Calculated properties

The neutral v_Be defect in zinc-blende BeTe (beryllium-rich environment) was studied in DFT (r2SCAN), where its formation energy of the unrelaxed defect equals 2.59 eV and its change in net magnetic moment equals 0.0 μB. Within DFT (r2SCAN), the neutral v_Ge defect in MnP-type PdGe (germanium-rich environment) is found to have a formation energy of the unrelaxed defect of 1.31 eV and a change in net magnetic moment of 0.0 μB. The neutral v_P defect in Ni12Zr2P7 (space group P-6, no. 174) (phosphorus-rich growth, 1e site at fractional coordinates 2/3, 1/3, 0) was studied in DFT (r2SCAN), where its formation energy of the unrelaxed defect equals 2.23 eV and its change in net magnetic moment equals 0.0 μB. Within DFT (r2SCAN), a neutral Nb vacancy in GdNbO4 (space group C2/c) (Nb-rich) (remark: ends as O on Nb's site beside a vacancy of O) is found to have a formation energy of the unrelaxed defect of 18.55 eV and a change in net magnetic moment of 1 μB. The neutral v_Zn defect in Bi4ZnMgCa2 (space group I-4m2, no. 119) (zinc-rich environment) was studied in r2SCAN+rVV10, where its formation energy of the unrelaxed defect equals 0.95 eV. Within DFT (r2SCAN), a neutral N vacancy in Al3TiN4 (space group Pm-3m) (site 3d at 0.5 0 0, N-rich) is found to have a formation energy of the unrelaxed defect of 4.60 eV. Within DFT (r2SCAN), a neutral Cu vacancy in Sr9Cu2Zn4O14 (space group C2/m) (Cu-rich) is found to have a formation energy of the unrelaxed defect of 2.47 eV. A neutral O vacancy in YNiO3 (space group Pnma) (site 8d at 0.2 0.55 0.7, O-rich) was studied in r2SCAN+U, where its formation energy of the unrelaxed defect equals 3.20 eV and its change in net magnetic moment equals 2 μB. Within DFT (r2SCAN), a neutral N vacancy in β-Ge3N4 (space group P63/m) (site 6h at 0.33 0.3 0.25, N-rich) is found to have a formation energy of the unrelaxed defect of 3.48 eV and a change in net magnetic moment of 1 μB. The neutral v_Tm defect in PtTm2 (space group Pnma, no. 62) (Wyckoff 4c, x = 0.01, y = 0.25, z = 0.17, thulium-rich) was studied in DFT (r2SCAN), where its formation energy of the unrelaxed defect equals 2.93 eV and its ΔM_tot (excluding 4f moments) equals 0.0 μB. Within DFT (r2SCAN), the neutral v_Ir defect in IrBi2O6 (space group Pc, no. 7) (iridium-rich environment) is found to have a formation energy of the unrelaxed defect of 9.37 eV and a change in net magnetic moment of 0.8 μB. The neutral v_In defect in InSbS3 (space group Pnma, no. 62) (indium-rich environment) was studied in r2SCAN+rVV10, where its formation energy of the unrelaxed defect equals 5.87 eV. The neutral v_Ge defect in spinel Cu2GeO4 (germanium-rich environment) was studied in DFT (r2SCAN), where its formation energy of the unrelaxed defect equals 9.95 eV. Within DFT (r2SCAN), the neutral v_Fe defect in FeCo2Si (space group Fm-3m, no. 225) (iron-rich environment) is found to have a formation energy of the unrelaxed defect of 1.29 eV and a change in net magnetic moment of -7.6 μB. Within DFT (r2SCAN), the neutral v_Pd defect in Ga16Pd7Hf6 (space group Fm-3m, no. 225) (under Pd-rich growth conditions, 4a site at x = 0, y = 0, z = 0) is found to have a formation energy of the unrelaxed defect of 1.81 eV and a change in net magnetic moment of 0.0 μB. Within DFT (r2SCAN), the neutral v_Gd defect in WGd6O12 (space group R-3, no. 148) (gadolinium-rich environment) is found to have a formation energy of the unrelaxed defect of 14.86 eV and a change in net magnetic moment of 6 μB.